Calculated properties

Ir2TaGe2 in Pnnm, (031) facet, Ir2Ge-terminated, with Ta beneath | r²SCAN | work function Φ: 4.69 eV
ZnTi8Sb2 in C2/m, (001) facet, 12.7 Å thick film | r²SCAN | work function Φ: 3.73 eV
Ag4Au4Pt in I4/mmm, (100) facet, 8.5 Å thick film | HSE06 | work function Φ: 4.27 eV
Ti3ZnN in Cmcm, (011) surface | r²SCAN | work function Φ: 3.81 eV
NiCo3 in P63/mmc, (20-21) facet | r²SCAN | work function Φ: 4.77 eV
RhZrSi2 in Pnma, (101) facet | r²SCAN | work function Φ: 4.34 eV
Ir5Cr in P-62m, (10-10) facet, 8.1 Å thick film | PBEsol | work function Φ: 5.16 eV
La2Sb in I4/mmm, (101) facet, La-terminated, with Sb beneath | r²SCAN+rVV10 | work function Φ: 2.89 eV
InZrPt2 in Fm-3m, (100) facet, terminated by a half layer of Pt, with ZrIn beneath | r²SCAN | work function Φ: 4.52 eV
ReO3 in P6/mmm, (10-10) surface, 15.4 Å film | HSE12s+SOC | work function Φ: 7.25 eV; vs experimental value: ReO3 (Pm-3m): work function 6.75 eV (film, polycrystalline)
TiTa2Au in P4/nmm, (001) surface | r²SCAN | work function Φ: 4.49 eV
CrSmGe3 in P63/mmc, (10-10) facet, Ge-terminated, with Sm beneath | r²SCAN | work function Φ: 4.46 eV
Li23Sr6 in Fm-3m, (100) surface, ending in 4 Li over 4 Li and Sr | r²SCAN | work function Φ: 2.98 eV
RuMgO4 in Pnc2, (001) facet, terminated by 2 O, with Ru beneath | r²SCAN | work function Φ: 5.73 eV
Co4Ir3 in R-3m, (11-20) facet, 5.2 Å thick film | LDA | work function Φ: 4.71 eV
VGa2O4 in Imma, (101) facet, V-terminated, with Ga beneath | r²SCAN | work function Φ: 3.51 eV
Th3Pt3Sb4 in I-43d, (110) surface | r²SCAN | work function Φ: 4.29 eV
Y3LaAs4 in Cmmm, (010) facet, LaYAs2-terminated, with Y2As2 beneath | r²SCAN+rVV10 | work function Φ: 3.71 eV
TlZnGd in P63/mmc, (10-11) facet, terminated by a half layer of Zn, with Tl beneath | r²SCAN | work function Φ: 3.92 eV
Cu5Sc5O13 in P1, (100) surface, ending in O over Sc | r²SCAN | work function Φ: 6.38 eV
YbHgSn in P63mc, (0001) surface, ending in half a plane of Yb over Hg | r²SCAN | work function Φ: 2.50 eV
GaPd2CeSi in P4/nmm, (112) facet | r²SCAN | work function Φ: 3.79 eV
InTi2N in P63/mmc, (10-11) facet, In-terminated, with Ti beneath | r²SCAN | work function Φ: 3.83 eV
CoHfSi in Pnma, (101) facet | r²SCAN | work function Φ: 3.62 eV
InPtSc in P-62m, (30-32) facet | r²SCAN | work function Φ: 4.00 eV
Zn3Ir2Ca3 in Cmcm, (001) facet, 7.4 Å thick film | PBEsol | work function Φ: 3.95 eV
colusite Cu13Ge3MoS16, (100) facet, terminated by Cu5Ge (out of Cu7Ge), with 8 S, Cu6Ge2Mo, 8 S, Cu7Ge and 8 S beneath | r²SCAN | work function Φ: 4.50 eV
SnCuTi in P63mc, (0001) facet, Sn-terminated, with Cu beneath | r²SCAN | work function Φ: 4.36 eV
AlNiSi in Cmce, (201) facet, non-spin-polarized | r²SCAN | work function Φ: 4.88 eV
Rh3CaB2 in P6/mmm, (30-31) facet | r²SCAN | work function Φ: 3.79 eV
MnW6Nb2 in P-3m1, (11-21) facet | r²SCAN | work function Φ: 4.30 eV